Computed values

* Nb2WTe6 (C2/m): r²SCAN+rVV10 calculated band-gap energy 0.0 eV
* β-CoGa, dilute limit of Mn doping: DFT-r2SCAN (remark: it replaces Ga) ΔH_sol at saturation 0.24 eV, ΔV on adding the solute 0.5 Å³ per solute atom, magnetic moment m of the solute 3.5 μ_B
* Co4Ni8Zn3Ga (Pm-3m), double counting: fixed, kelvin: 600: PBEsol+DMFT at 600 K with a fixed double counting, paramagnetic paramagnetic DMFT band gap 0.0 eV, largest long-lived local moment of the paramagnet along a single axis from dynamical mean-field theory 1.70 μ_B, maximum root-mean-square z component of the instantaneous local moment in DMFT 1.87 μ_B
* TlClO4 (Pnma): DFT-r2SCAN electron Fröhlich parameter α_e 6.52, dimensionless Fröhlich hole–phonon coupling constant 12.2, average longitudinal optical (LO) phonon energy 20 meV
* 8H-ZnS, O_S, site 2b at 1/3 2/3 0.84, in the growth that favours it most: r²SCAN with HSE06 band edges E_form (E_F at midgap) 0.62 eV
* K2AgCr2O8·2H2O (P-1): DFT-HSE06 maximum absolute local magnetic moment on Ag (atomic-sphere integration) 0.55 μ_B
* Rb3CuPd2F9 (C2/m): DFT-HSE06 calculated band-gap energy 3.1 eV
* BiGa2O2(AsO4) (C2/c), holes in the valence band: HSE06+SOC 900 K Seebeck coefficient when doped to 1e+18 carriers per cubic centimeter 810 μV K⁻¹, 900 K Seebeck coefficient when doped to 1e+19 carriers per cubic centimeter 612 μV K⁻¹, 900 K Seebeck coefficient when doped to 1e+20 carriers per cubic centimeter 414 μV K⁻¹, 900 K Seebeck coefficient when doped to 1e+21 carriers per cubic centimeter 217 μV K⁻¹
* MoCuP2 (P6_3/mmc): DFT-r2SCAN optical dielectric constant (real part, 633 nm) 10, imaginary relative permittivity (2nk) at 633 nm 15
* Sr2CdSb2 (Cmc2_1): DFT-HSE06 calculated band-gap energy 1.2 eV
* CoRu3 (P-3m1), double counting: fixed, bands: pbesol, kelvin: 600: PBEsol+DMFT at 600 K with a fixed double counting spectral weight on magnetic ions normalised to the total at the poorer edge of the DMFT energy gap, assigned 0 if there is no gap or a broad band sets it 0.00 %
* In2GaCrCl6 (R-3): r²SCAN+U+rVV10 conduction-band density-of-states effective mass 5.3 m_0, conduction-band effective DOS at 300 K 3.1e+20 cm⁻³, ΔE to next CB (same spin) 0.02 eV, hole effective mass m_p* 2.0 m_0, density of states effective mass of holes 2.2 m_0, N_v at 300 K 8.3e+19 cm⁻³